- LiHg2TlSe2S2 (No. 5): HSE06 hybrid DFT cell volume V 424.2 Å³, number of formula units Z 2
- HfNb4N5 (No. 12): r2SCAN meta-GGA unit cell volume (20 atoms) 219.4 Å³
- HgZn4STe4 (No. 160): HSE06 hybrid DFT unit cell volume (hexagonal axes) 850.1 Å³, number of formula units Z 3, volume per atom 28.34 Å³
- US2O9 (No. 2): r²SCAN+rVV10 unit cell volume (Z = 2) 329.8 Å³
- Ba2CaB6O12 (No. 148): r2SCAN meta-GGA unit cell volume (hexagonal axes) 784.9 Å³, number of atoms in the cell 63
- RbYSe2 (R-3m): r²SCAN+rVV10 unit cell volume (hexagonal axes, 12 atoms) 362.8 Å³
- C2Si (P3m1): non-SCC DFTB (tight binding) unit-cell volume 54.92 Å³, number of atoms in the cell 6, volume per atom 9.153 Å³
- 2H-GaAs: r2SCAN meta-GGA unit cell volume (Z = 2) 90.96 Å³
- VNi5 (No. 65): HSE06 hybrid DFT unit cell volume 128.1 Å³, number of atoms in the cell 12
- TaSi3Ge4 (No. 115): MACE-MPA-0 (machine-learned potential) unit cell volume (Z = 1) 178.4 Å³, volume per atom 22.29 Å³
- L21 Cu2ZrAl: GGA-PBE conventional cell volume 244.2 Å³, number of atoms in the cell 16
- Ba4Sr3MgGe4 (No. 6): PET-OMat-S (machine-learned potential) unit cell volume 421.4 Å³, number of atoms in the cell 12, volume per atom 35.11 Å³
- rock-salt TlCl (No. 225): r²SCAN+rVV10 conventional cell volume (8 atoms) 257.6 Å³, volume per atom 32.20 Å³
- spinel Zr3N4: revPBE volume of the unit cell 778.6 Å³, number of atoms in the cell 56
- Y2IrSi2 (No. 127): GGA-PBEsol unit cell volume 184.4 Å³, number of atoms in the cell 10
- cadmoselite (CdSe): GGA-PBEsol unit cell volume (Z = 2) 113.0 Å³
- Ba8SbP3 (No. 38): r²SCAN+SOC cell volume V 908.9 Å³, number of atoms in the cell 24
- HgTe (F-43m): PBE+D3(BJ) cell volume V (8 atoms) 282.7 Å³
- Cs2Br3Cl3 (No. 26): r²SCAN+rVV10 unit cell volume (16 atoms) 562.7 Å³
- ZrHfO4 (No. 115): GGA-PBE cell volume 68.29 Å³, number of formula units Z 1
- Zr3Co4Sn (No. 141): r2SCAN meta-GGA unit-cell volume (Z = 4) 514.2 Å³, volume per atom 16.07 Å³
- In2SnSe (No. 122): r2SCAN meta-GGA unit cell volume (16 atoms) 530.7 Å³
- SnGeO4 (Cmmm): DFT-LDA unit-cell volume 125.7 Å³, number of formula units Z 2, volume per atom 10.48 Å³
- Mg8Pb3Ge (No. 221): GGA-PBEsol unit-cell volume (Z = 1) 302.2 Å³